First-principles data

Q: What does DFT (PBE) give for TcN (Fm-3m)?
A: The cell volume V (Z = 4) is 79.49 Å³ and the volume per atom is 9.937 Å³.

Q: What does r²SCAN+rVV10 give for Ag4P3 (P1)?
A: The unit cell volume is 1393 Å³ and the number of atoms in the cell is 77.

Task: estimate the r²SCAN+U result for InCoBaO4 (P2_12_12_1).
Answer: unit cell volume (28 atoms) 408.0 Å³ and volume per atom 14.57 Å³

Task: estimate the DFT (r2SCAN) result for Mo2P (P63/mmc).
Answer: volume of the conventional unit cell 89.28 Å³ and number of atoms in the cell 6

Q: What does r²SCAN0 give for LiCu3TiS4 (P-43m)?
A: The volume of the conventional unit cell (9 atoms) is 166.2 Å³ and the volume per atom is 18.47 Å³.

Q: What does RPBE give for ordered Sn0.75Si0.25 (P-4m2)?
A: The unit-cell volume (4 atoms) is 131.7 Å³.

Task: estimate the HSEsol result for Rb8Na16NbSb7Se32 (I-42m).
Answer: cell volume (Z = 2) 4010 Å³

Task: estimate the DFT (PBE) result for AlBeV6 (Pm-3).
Answer: unit cell volume (Z = 1) 104.7 Å³ and volume per atom 13.09 Å³

Task: estimate the DFT (r2SCAN) result for Ru15Sr8P16 (P-4m2).
Answer: volume of the conventional unit cell (39 atoms) 731.6 Å³

Task: estimate the DFT (r2SCAN) result for PtSi2 (P2_1/c).
Answer: volume of the unit cell (12 atoms) 192.0 Å³

Task: estimate the MACE-MPA-0 (machine-learned potential) result for AgCo (P-6m2).
Answer: conventional cell volume (2 atoms) 29.46 Å³

Q: What does DFT (r2SCAN) give for InPtZr2 (P4/mmm)?
A: The conventional cell volume (Z = 1) is 80.36 Å³.

Task: estimate the DFT (r2SCAN) result for Sn4PbTl2Nb5Ti10Rb (C2/m).
Answer: unit cell volume 1919 Å³ and number of formula units Z 4

Task: estimate the vdW-DF2 result for In2VTi3Hf2C2 (Fmmm).
Answer: cell volume V (40 atoms) 676.8 Å³ and volume per atom 16.92 Å³

Task: estimate the r²SCAN+D3(BJ) result for C9H7N5 (P-1).
Answer: volume of the conventional unit cell (42 atoms) 417.9 Å³

Task: estimate the DFT (LDA) result for NbTi2N3 (I4/mmm).
Answer: unit cell volume 114.8 Å³, number of formula units Z 2 and volume per atom 9.567 Å³